revPBE+D3 gives BaHgSe2 in Pmc21, No. 26 an E_form of -1.17 eV per atom.